Computed values

formula  symmetry  theory  result
Hf₃Zn₂Al₄  C2/m  r2SCAN  plasma frequency 3.88 eV; rms Fermi velocity 6.29 ×10⁵ m/s; resistivity times mean free path 21.9 ×10⁻¹⁶ Ω m²; lowest plasma frequency 2.51 eV; highest plasma frequency 5.67 eV; resistivity times mean free path along best axis 11.3 ×10⁻¹⁶ Ω m²
CaYSc₂S₄  P2/m  r2SCAN  plasma frequency 4.69 eV; rms Fermi velocity 6.03 ×10⁵ m/s; resistivity times mean free path 14.4 ×10⁻¹⁶ Ω m²; lowest plasma frequency 4.51 eV; highest plasma frequency 4.94 eV; resistivity times mean free path along best axis 13.3 ×10⁻¹⁶ Ω m²
HfFeSn  Cmcm  r2SCAN  plasma frequency 2.91 eV; rms Fermi velocity 3.22 ×10⁵ m/s; resistivity times mean free path 20.5 ×10⁻¹⁶ Ω m²; lowest plasma frequency 2.03 eV; highest plasma frequency 3.52 eV; resistivity times mean free path along best axis 15.2 ×10⁻¹⁶ Ω m²
BaSr₂Cu₂  P4/mbm  r2SCAN  plasma frequency 2.08 eV; rms Fermi velocity 3.25 ×10⁵ m/s; resistivity times mean free path 40.6 ×10⁻¹⁶ Ω m²; lowest plasma frequency 1.88 eV; highest plasma frequency 2.44 eV; resistivity times mean free path along best axis 30.0 ×10⁻¹⁶ Ω m²
NbCoRu  C2/m  r2SCAN  plasma frequency 3.23 eV; rms Fermi velocity 2.87 ×10⁵ m/s; resistivity times mean free path 14.8 ×10⁻¹⁶ Ω m²; lowest plasma frequency 2.93 eV; highest plasma frequency 3.66 eV; resistivity times mean free path along best axis 11.6 ×10⁻¹⁶ Ω m²
Ti₂CoCu  P4/mmm  r2SCAN  plasma frequency 4.05 eV; rms Fermi velocity 4.22 ×10⁵ m/s; resistivity times mean free path 13.4 ×10⁻¹⁶ Ω m²; lowest plasma frequency 4.00 eV; highest plasma frequency 4.07 eV; resistivity times mean free path along best axis 13.1 ×10⁻¹⁶ Ω m²
Ag₇Al₂  P3̄m1  r2SCAN  plasma frequency 8.37 eV; rms Fermi velocity 13.2 ×10⁵ m/s; resistivity times mean free path 9.44 ×10⁻¹⁶ Ω m²; lowest plasma frequency 7.88 eV; highest plasma frequency 8.61 eV; resistivity times mean free path along best axis 8.88 ×10⁻¹⁶ Ω m²
ScPdZn₂  Fm3̄m  r2SCAN  plasma frequency 5.34 eV; rms Fermi velocity 6.71 ×10⁵ m/s; resistivity times mean free path 11.8 ×10⁻¹⁶ Ω m²
Zr₃Pd₁₂Ag  P4/mmm  r2SCAN  plasma frequency 3.59 eV; rms Fermi velocity 5.55 ×10⁵ m/s; resistivity times mean free path 23.1 ×10⁻¹⁶ Ω m²; lowest plasma frequency 2.52 eV; highest plasma frequency 4.02 eV; resistivity times mean free path along best axis 18.8 ×10⁻¹⁶ Ω m²
ErNiAl₄  Cmcm  r2SCAN  plasma frequency 4.45 eV; rms Fermi velocity 6.16 ×10⁵ m/s; resistivity times mean free path 16.5 ×10⁻¹⁶ Ω m²; lowest plasma frequency 2.86 eV; highest plasma frequency 5.28 eV; resistivity times mean free path along best axis 12.1 ×10⁻¹⁶ Ω m²
ScZr2InC  P4/mmm  r2SCAN  plasma frequency 3.58 eV; rms Fermi velocity 4.49 ×10⁵ m/s; resistivity times mean free path 17.3 ×10⁻¹⁶ Ω m²; lowest plasma frequency 3.48 eV; highest plasma frequency 3.77 eV; resistivity times mean free path along best axis 15.4 ×10⁻¹⁶ Ω m²
Sc3RhPd2  P4/mmm  r2SCAN  plasma frequency 5.74 eV; rms Fermi velocity 6.31 ×10⁵ m/s; resistivity times mean free path 9.92 ×10⁻¹⁶ Ω m²; lowest plasma frequency 5.39 eV; highest plasma frequency 6.37 eV; resistivity times mean free path along best axis 8.60 ×10⁻¹⁶ Ω m²
La₃FeC₃  Cmcm  r2SCAN  plasma frequency 1.66 eV; rms Fermi velocity 2.55 ×10⁵ m/s; resistivity times mean free path 50.7 ×10⁻¹⁶ Ω m²; lowest plasma frequency 1.36 eV; highest plasma frequency 2.07 eV; resistivity times mean free path along best axis 34.8 ×10⁻¹⁶ Ω m²
LaTh3As4  Cmmm  r2SCAN+rVV10  plasma frequency 4.54 eV; rms Fermi velocity 6.56 ×10⁵ m/s; resistivity times mean free path 16.2 ×10⁻¹⁶ Ω m²; lowest plasma frequency 4.49 eV; highest plasma frequency 4.62 eV; resistivity times mean free path along best axis 15.7 ×10⁻¹⁶ Ω m²
Au₃SiP₇  P2₁/m  r2SCAN  plasma frequency 0.46 eV; rms Fermi velocity 2.51 ×10⁵ m/s; resistivity times mean free path 629 ×10⁻¹⁶ Ω m²; lowest plasma frequency 0.30 eV; highest plasma frequency 0.54 eV; resistivity times mean free path along best axis 478 ×10⁻¹⁶ Ω m²
MoNi₄Pt₃  I4/mmm  r2SCAN  plasma frequency 4.09 eV; rms Fermi velocity 2.97 ×10⁵ m/s; resistivity times mean free path 9.85 ×10⁻¹⁶ Ω m²; lowest plasma frequency 3.53 eV; highest plasma frequency 4.35 eV; resistivity times mean free path along best axis 8.79 ×10⁻¹⁶ Ω m²
SrAg₄Ge₂  Cmmm  r2SCAN  plasma frequency 5.62 eV; rms Fermi velocity 8.76 ×10⁵ m/s; resistivity times mean free path 14.3 ×10⁻¹⁶ Ω m²; lowest plasma frequency 4.91 eV; highest plasma frequency 6.64 eV; resistivity times mean free path along best axis 11.4 ×10⁻¹⁶ Ω m²
BaMgAuSn₂  I4̄m2  r2SCAN  plasma frequency 4.14 eV; rms Fermi velocity 8.42 ×10⁵ m/s; resistivity times mean free path 24.6 ×10⁻¹⁶ Ω m²; lowest plasma frequency 3.88 eV; highest plasma frequency 4.27 eV; resistivity times mean free path along best axis 23.3 ×10⁻¹⁶ Ω m²
ScCuAg  P4/mmm  r2SCAN  plasma frequency 4.27 eV; rms Fermi velocity 5.72 ×10⁵ m/s; resistivity times mean free path 16.5 ×10⁻¹⁶ Ω m²; lowest plasma frequency 3.43 eV; highest plasma frequency 4.64 eV; resistivity times mean free path along best axis 14.5 ×10⁻¹⁶ Ω m²
Ba₂Ca₂Ga₃  C2/m  r2SCAN  plasma frequency 2.90 eV; rms Fermi velocity 4.03 ×10⁵ m/s; resistivity times mean free path 26.4 ×10⁻¹⁶ Ω m²; lowest plasma frequency 1.79 eV; highest plasma frequency 4.04 eV; resistivity times mean free path along best axis 15.8 ×10⁻¹⁶ Ω m²
Ti₂VMo  F4̄3m  r2SCAN  plasma frequency 5.77 eV; rms Fermi velocity 4.11 ×10⁵ m/s; resistivity times mean free path 6.62 ×10⁻¹⁶ Ω m²; spin polarisation of current 16 %
Ca12Au6Al  Im-3  r2SCAN  plasma frequency 2.28 eV; rms Fermi velocity 2.82 ×10⁵ m/s; resistivity times mean free path 28.7 ×10⁻¹⁶ Ω m²
Y₅MgAl₄  P4/mmm  r2SCAN  plasma frequency 2.94 eV; rms Fermi velocity 4.30 ×10⁵ m/s; resistivity times mean free path 26.2 ×10⁻¹⁶ Ω m²; lowest plasma frequency 2.04 eV; highest plasma frequency 3.29 eV; resistivity times mean free path along best axis 20.5 ×10⁻¹⁶ Ω m²
Nb₂MnCo₃  R3̄m  r2SCAN  plasma frequency 1.81 eV; rms Fermi velocity 1.36 ×10⁵ m/s; resistivity times mean free path 22.6 ×10⁻¹⁶ Ω m²; lowest plasma frequency 1.72 eV; highest plasma frequency 1.86 eV; resistivity times mean free path along best axis 22.0 ×10⁻¹⁶ Ω m²
Hf3NbZn4  P4/mmm  r2SCAN  plasma frequency 1.80 eV; rms Fermi velocity 3.12 ×10⁵ m/s; resistivity times mean free path 51.8 ×10⁻¹⁶ Ω m²; lowest plasma frequency 1.70 eV; highest plasma frequency 1.97 eV; resistivity times mean free path along best axis 47.0 ×10⁻¹⁶ Ω m²
La₂RhCu₃Sn₄  P4̄m2  r2SCAN  plasma frequency 4.07 eV; rms Fermi velocity 5.43 ×10⁵ m/s; resistivity times mean free path 16.9 ×10⁻¹⁶ Ω m²; lowest plasma frequency 3.22 eV; highest plasma frequency 4.44 eV; resistivity times mean free path along best axis 14.4 ×10⁻¹⁶ Ω m²
Sc₃Au₄Zn₂Ga₂  P3̄m1  r2SCAN  plasma frequency 3.60 eV; rms Fermi velocity 4.61 ×10⁵ m/s; resistivity times mean free path 18.7 ×10⁻¹⁶ Ω m²; lowest plasma frequency 3.56 eV; highest plasma frequency 3.69 eV; resistivity times mean free path along best axis 17.0 ×10⁻¹⁶ Ω m²
Mg₃Zr₂Ti₂  Cmmm  r2SCAN  plasma frequency 3.15 eV; rms Fermi velocity 4.00 ×10⁵ m/s; resistivity times mean free path 24.1 ×10⁻¹⁶ Ω m²; lowest plasma frequency 2.14 eV; highest plasma frequency 3.62 eV; resistivity times mean free path along best axis 18.3 ×10⁻¹⁶ Ω m²
Sc₅Ni₂Pd  I4/mcm  r2SCAN  plasma frequency 1.84 eV; rms Fermi velocity 1.70 ×10⁵ m/s; resistivity times mean free path 28.0 ×10⁻¹⁶ Ω m²; lowest plasma frequency 1.83 eV; highest plasma frequency 1.85 eV; resistivity times mean free path along best axis 26.7 ×10⁻¹⁶ Ω m²
MgFe4P12  Im-3  r2SCAN  plasma frequency 1.55 eV; rms Fermi velocity 1.88 ×10⁵ m/s; resistivity times mean free path 45.5 ×10⁻¹⁶ Ω m²; spin polarisation of current -4 %
Y₃ScCSb₂  Immm  r2SCAN  plasma frequency 2.65 eV; rms Fermi velocity 3.40 ×10⁵ m/s; resistivity times mean free path 26.1 ×10⁻¹⁶ Ω m²; lowest plasma frequency 2.44 eV; highest plasma frequency 2.77 eV; resistivity times mean free path along best axis 24.9 ×10⁻¹⁶ Ω m²
HfAuZn  P63/mmc  r2SCAN  plasma frequency 4.83 eV; rms Fermi velocity 6.27 ×10⁵ m/s; resistivity times mean free path 13.9 ×10⁻¹⁶ Ω m²; lowest plasma frequency 4.00 eV; highest plasma frequency 6.16 eV; resistivity times mean free path along best axis 9.39 ×10⁻¹⁶ Ω m²